DFT results

- orthorhombic InSrTlTe3 in Cmcm: r2SCAN+rVV10 occupation n_5s per Te atom 1.8, DOS-weighted average of E − E_VBM over occupied Te 5s states -10.29 eV, occupation n_5p per Te atom 4.6, DOS-weighted average of E − E_VBM over occupied Te 5p states -1.60 eV
- rhombohedral Nb2TiTe4Se2 in R3m: r2SCAN+rVV10 occupation n_3d per Ti atom 2.6, centre of gravity of the occupied Ti 3d states with respect to the Fermi energy -2.62 eV, occupation n_4d per Nb atom 4.3, centre of gravity of the occupied Nb 4d states with respect to the Fermi energy -2.27 eV, occupation n_5s per Te atom 1.8, centre of gravity of the occupied Te 5s states with respect to the Fermi energy -11.06 eV
- rhombohedral Y8SbAs3Te4 in R-3m: r2SCAN+rVV10 occupation n_4d per Y atom 2.1, occupation n_5s per Sb atom 1.5, centre of gravity of the occupied Sb 5s states with respect to the Fermi energy -10.06 eV, occupation n_5p per Sb atom 3.9, centre of gravity of the occupied Sb 5p states with respect to the Fermi energy -3.07 eV, occupation n_4s per As atom 1.5
- triclinic FeLa2CaO6 in P-1: r2SCAN+U occupation n_2p per O atom 4.9, DOS-weighted average of E − E_VBM over occupied O 2p states -2.33 eV
- tetragonal TaInMnO6 in P4_2nm: r2SCAN+U occupation n_5d per Ta atom 2.3, DOS-weighted average of E − E_VBM over occupied Ta 5d states -4.08 eV, occupation n_2p per O atom 4.9, DOS-weighted average of E − E_VBM over occupied O 2p states -2.81 eV
- CsOsC3O3Cl3 in P21/c: DFT (r2SCAN) occupation n_2p per O atom 4.4, DOS-weighted average of E − E_VBM over occupied O 2p states -5.76 eV, occupation n_3p per Cl atom 5.6, DOS-weighted average of E − E_VBM over occupied Cl 3p states -1.20 eV
- ScFe6Ge6 in Cmcm: DFT (r2SCAN) occupation n_4p per Ge atom 3.0, centre of gravity of the occupied Ge 4p states with respect to the Fermi energy -4.21 eV
- monoclinic HfCu2Te3 in P2_1/m: r2SCAN+rVV10 occupation n_3d per Cu atom 9.7, DOS-weighted average of E − E_VBM over occupied Cu 3d states -3.47 eV, occupation n_5d per Hf atom 3.0, occupation n_5s per Te atom 1.8, DOS-weighted average of E − E_VBM over occupied Te 5s states -11.79 eV, occupation n_5p per Te atom 4.4